* Co6 Mo1 Nb1 in P4/mmm: SOGGA unit-cell volume (Z = 1) 90.94 Å³
* Ge2 Ru4 Si1 Sn1 in P1: r2SCAN meta-GGA unit-cell volume 118.1 Å³, number of formula units Z 1
* Ag1 Cu1 Hf1 Mg1 Te4 in I-4: DFT (PBEsol) unit-cell volume (Z = 2) 489.9 Å³
* SbAlO3 in Pm-3m: MS2 unit-cell volume 51.68 Å³, number of atoms in the cell 5
* Ag4 La5 Si1 in P4/mmm: DFT (PBEsol) unit-cell volume 259.7 Å³, number of atoms in the cell 10
* Al2 O4 Pb1 in P1: r2SCAN meta-GGA unit-cell volume (Z = 1) 105.2 Å³, volume per atom 15.03 Å³
* Au14 C16 P1 S1 Zr32 in P21/m: r2SCAN meta-GGA unit-cell volume 2156 Å³, number of atoms in the cell 128
* B10 Ba2 O17 in P-1: DFT-LDA unit-cell volume (58 atoms) 597.4 Å³, volume per atom 10.30 Å³
* Co1 Ni5 Pt2 in I4/mmm: r2SCAN meta-GGA unit-cell volume (16 atoms) 190.9 Å³
* Li2 O6 Sb1 Ta1 in R3: CHGNet 0.3.0+D3(BJ) (machine-learned potential) unit-cell volume (hexagonal axes, Z = 3) 333.8 Å³
* F1 Fe2 Li2 O9 P2 in P1: r2SCAN+U unit-cell volume (16 atoms) 170.6 Å³
* Rb3Co2O5 in Cm: r2SCAN+U unit-cell volume 444.0 Å³, number of formula units Z 2